Formula, Space group, Functional, Remark, Total magnetic moment per formula unit [μB]
In2Ru2O7, Fd-3m, r2SCAN+rVV10, the magnetic order is undecided, 0.00